Formula; Symmetry; expt.; Method; Result
Bi2O3; P213; Bi2O3 (phase not stated): band gap = 2.8 eV (n-type); DFT (r2SCAN); calculated E_gap 2.36 eV
K3SbO3; P213; -; DFT (r2SCAN); "one-dimensional rms displacement of K atoms at 298 K 0.145 angstrom; one-dimensional rms displacement of Sb atoms at 298 K 0.122 angstrom; one-dimensional rms displacement of O atoms at 298 K 0.149 angstrom"
Hf2Ir; Fd-3m; -; DFT (r2SCAN); "partial DOS of Hf 5d states at EF per eV and Hf atom 0.84; partial DOS of Ir 5d states at EF per eV and Ir atom 0.38"
SrTi(BO3)2; R-3, No. 148; -; DFT (r2SCAN); static dielectric constant κ 14.6